{"formula": "amorphous Ti92La8 oxide", "xc": "r2SCAN+rVV10", "remark": "a learned potential made the glass", "volumetric mass density [g cm⁻³]": 4.19}
{"formula": "SrZn(OH)4·H2O", "sg": "P-1", "xc": "r2SCAN+rVV10", "crystal density [g cm⁻³]": 3.15, "decomposition energy (negative if stable) [meV/atom]": 4, "E_coh [eV per atom]": 3.99}
{"formula": "Mo7ReSi16 (molybdenum rhenium silicide)", "sg": "P4/mmm, tetragonal", "xc": "DFT (PBEsol)", "crystal density [g cm⁻³]": 6.85, "decomposition energy (negative if stable) [meV/atom]": 3, "electronic DOS g(EF) [per eV per atom]": 0.16}
{"formula": "glassy Zr0.59Y0.35Ti0.06O1.82", "xc": "r2SCAN+rVV10", "remark": "a learned potential made the glass", "mass per unit volume [g cm⁻³]": 5.331, "modulus of elasticity [GPa]": 133, "cation coordination number (mean)": 6.49, "average bond length [Å]": 2.190, "formation energy E_f [eV per atom]": -3.72}
{"formula": "U4Os7Ge6", "sg": "Im-3m", "xc": "r2SCAN meta-GGA", "crystal density [g cm⁻³]": 15.52, "decomposition energy (negative if stable) [meV/atom]": -109, "E_coh [eV per atom]": 6.43, "electronic DOS g(EF) [per eV per atom]": 1.08}
{"formula": "elemental selenium", "sg": "R-3, rhombohedral", "xc": "rev-vdW-DF2", "crystal density [g cm⁻³]": 4.897, "cell parameter a [Å]": 11.00, "experiment": "density = 4.71 g/cm³ (rhombohedral Se6), a = 11.362, c = 4.429 Å (rhombohedral Se6 (cyclohexaselenium), 293 K, X-ray diffraction)"}
{"formula": "LaIrO3 (lanthanum iridium oxide)", "sg": "Pnma, orthorhombic", "xc": "r2SCAN meta-GGA", "crystal density [g cm⁻³]": 9.89, "decomposition energy (negative if stable) [meV/atom]": 75, "E_coh [eV per atom]": 6.15}
{"formula": "SmHfZr4GeNbO16", "sg": "P2221, orthorhombic", "xc": "r2SCAN meta-GGA", "crystal density [g cm⁻³]": 6.69, "decomposition energy (negative if stable) [meV/atom]": 38}
{"formula": "CoRhAs2 (cobalt rhodium arsenide)", "sg": "Pmc21, orthorhombic", "xc": "r2SCAN meta-GGA", "crystal density [g cm⁻³]": 9.006, "mean nearest-neighbour (NN) spacing [Å]": 2.359, "cell parameter a [Å]": 3.511, "lattice constant b [Å]": 5.958, "unit-cell parameter c [Å]": 5.493, "min. NN distance for Rh [Å]": 2.385}
{"formula": "glassy Zn0.42Ge0.3W0.2In0.08O1.74", "xc": "r2SCAN+rVV10", "remark": "a learned potential made the glass", "volumetric mass density [g cm⁻³]": 5.58}
{"formula": "ZrPd2CoSi4 (zirconium palladium cobalt silicide)", "sg": "Pm, monoclinic", "xc": "r2SCAN meta-GGA", "crystal density [g cm⁻³]": 6.616, "mean nearest-neighbour (NN) spacing [Å]": 2.359, "cell parameter a [Å]": 5.706, "lattice constant b [Å]": 3.671, "unit-cell parameter c [Å]": 5.817, "cell angle beta (conventional cell) [deg]": 101.7}
{"formula": "ZrMoSe2Te2", "sg": "P-6m2", "xc": "rVV10", "crystal density [g cm⁻³]": 6.475, "mean nearest-neighbour (NN) spacing [Å]": 2.767, "cell parameter a [Å]": 3.579, "unit-cell parameter c [Å]": 13.88, "mean bond length between the Zr site and its 6 nearest neighbours [Å]": 2.910}
{"formula": "La5Si3O13", "sg": "P63/m, hexagonal", "xc": "r2SCAN meta-GGA", "crystal density [g cm⁻³]": 5.47, "decomposition energy (negative if stable) [meV/atom]": 49, "E_coh [eV per atom]": 6.86}
{"formula": "Rb3CuO2F2", "sg": "Cmcm, orthorhombic", "xc": "r2SCAN+rVV10", "crystal density [g cm⁻³]": 4.15, "decomposition energy (negative if stable) [meV/atom]": 28, "E_coh [eV per atom]": 3.75}
{"formula": "orthorhombic lanthanum dititanate", "sg": "Cmc21, orthorhombic", "xc": "r2SCAN meta-GGA", "crystal density [g cm⁻³]": 5.78, "decomposition energy (negative if stable) [meV/atom]": 7, "E_coh [eV per atom]": 7.01, "experiment": "La2Ti2O7 (monoclinic layered perovskite, P21): density = 5.78 g/cm³ (theoretical density from unit cell)"}
{"formula": "Nb2SiTe4", "sg": "P21/c, monoclinic", "xc": "r2SCAN+rVV10", "crystal density [g cm⁻³]": 6.65, "decomposition energy (negative if stable) [meV/atom]": -30, "E_coh [eV per atom]": 4.62}
{"formula": "NaIn3", "sg": "Pnma", "xc": "r2SCAN meta-GGA", "crystal density [g cm⁻³]": 5.72, "decomposition energy (negative if stable) [meV/atom]": -4, "E_coh [eV per atom]": 2.26, "electronic DOS g(EF) [per eV per atom]": 0.33}
{"formula": "FeTa2Ga2", "sg": "P4/mbm", "xc": "r2SCAN meta-GGA", "crystal density [g cm⁻³]": 11.97, "mean nearest-neighbour (NN) spacing [Å]": 2.493, "cell parameter a [Å]": 6.463, "unit-cell parameter c [Å]": 3.702, "mean bond length between the Ta site and its 6 nearest neighbours [Å]": 2.669}
{"formula": "Sr-Mg-Pd compound Sr3MgPd", "sg": "Cm, monoclinic", "xc": "r2SCAN meta-GGA", "crystal density [g cm⁻³]": 3.37, "decomposition energy (negative if stable) [meV/atom]": 75, "E_coh [eV per atom]": 2.49, "electronic DOS g(EF) [per eV per atom]": 0.72}
{"formula": "Dy3Sc2Ga3O12 (dysprosium scandium gallium oxide)", "sg": "I41/acd, tetragonal", "xc": "r2SCAN meta-GGA", "crystal density [g cm⁻³]": 6.70, "decomposition energy (negative if stable) [meV/atom]": 128}
{"formula": "Na5Ca2LaN2 (sodium calcium lanthanum nitride)", "sg": "P-3m1, trigonal", "xc": "vdW-DF-cx", "crystal density [g cm⁻³]": 2.06, "decomposition energy (negative if stable) [meV/atom]": 15, "electronic DOS g(EF) [per eV per atom]": 0.38}
{"formula": "glassy BaO–Bi2O3–SiO2 (10.6 mol% BaO, 42.3 mol% Bi2O3, 47.1 mol% SiO2)", "xc": "r2SCAN+rVV10", "remark": "a learned potential made the glass", "volumetric mass density [g cm⁻³]": 6.59}
{"formula": "Sc3WO7 (scandium tungsten oxide)", "sg": "C2221, orthorhombic", "xc": "r2SCAN+U", "crystal density [g cm⁻³]": 5.69}
{"formula": "Li2HgSe (lithium mercury selenide)", "sg": "Fm-3m, cubic", "xc": "HSE06 hybrid DFT", "crystal density [g cm⁻³]": 6.300, "mean nearest-neighbour (NN) spacing [Å]": 2.929, "cell parameter a [Å]": 6.763, "mean bond length between the Li site and its 8 nearest neighbours [Å]": 2.929}